First-principles data

BiSbSTe2 (space group R3m) by PET-OMAD-S+D3(BJ) (machine-learned potential) => unit cell volume (hexagonal axes, Z = 6) 834.9 Å³
SnHf2Te6 (space group C2/m) by BEEF-vdW => unit cell volume (Z = 2) 624.8 Å³
hexagonal close-packed Pt by PET-MAD-S 1.6 (machine-learned potential) => unit cell volume 31.06 Å³, number of atoms in the cell 2
W2Y2LaN7 (space group Cmc2_1) by r²SCAN => unit cell volume (Z = 4) 639.4 Å³, volume per atom 13.32 Å³
HgAgLiBr4 (space group I-4) by GGA-PBEsol => unit cell volume 411.2 Å³, number of formula units Z 2, volume per atom 29.37 Å³
Zr2HfGeO8 (space group Amm2) by r²SCAN => unit cell volume (Z = 2) 263.3 Å³
α-W2C (space group P-3m1) by PET-OMAD-S (machine-learned potential) => unit cell volume 37.07 Å³, number of formula units Z 1
Fe2Mn3B2 (space group C2/c) by r²SCAN => unit cell volume 294.6 Å³, number of atoms in the cell 28
ZnSr2Sb2 (space group Ibam) by r2SCAN+rVV10 => unit cell volume (Z = 4) 629.2 Å³
CsTlPtCl3Br3 (space group R3m) by LDA => unit cell volume (hexagonal axes, Z = 3) 730.3 Å³, volume per atom 27.05 Å³
PaBa2Sb3 (space group C2/m) by r2SCAN+rVV10 => unit cell volume (Z = 4) 907.9 Å³, volume per atom 37.83 Å³
Sc3LaSe6 (space group P2_1/m) by r²SCAN => unit cell volume 485.6 Å³, number of atoms in the cell 20
stishovite (SiO2) (space group P4_2/mnm) by LDA => unit cell volume (Z = 2) 46.14 Å³
NbMgAc2O6 (space group P2_1/c) by r²SCAN => unit cell volume (20 atoms) 268.4 Å³
ZnYPO (space group R-3m) by GGA-PBEsol => unit cell volume (hexagonal axes) 384.6 Å³, number of atoms in the cell 24
GaIn4N5 (space group Imm2) by GGA-PBEsol => unit cell volume 292.2 Å³, number of atoms in the cell 20
Mg2AgF6 (space group C2/m) by r²SCAN => unit cell volume 218.5 Å³, number of formula units Z 2
Sc2La2O (space group P4/mmm) by r²SCAN => unit cell volume (Z = 1) 120.8 Å³
CaSi2Sb (space group P2_1) by r²SCAN => unit cell volume (80 atoms) 2086 Å³, volume per atom 26.08 Å³
Cd4ZnSe5 (space group Cm) by GGA-PBE => unit cell volume 570.9 Å³, number of atoms in the cell 20, volume per atom 28.55 Å³
TeSe3O (space group P1) by GGA-PBEsol => unit cell volume 239.1 Å³, number of formula units Z 2
Zn16Cu7Hf6 (space group Fm-3m) by r²SCAN => unit cell volume (116 atoms) 1695 Å³, volume per atom 14.61 Å³
SnGe6Pb (space group Pm) by GFN1-xTB (tight binding) => unit cell volume 217.4 Å³, number of atoms in the cell 8, volume per atom 27.18 Å³
HfPbO3 (space group R3c) by SG4 => unit cell volume (hexagonal axes) 415.6 Å³, number of formula units Z 6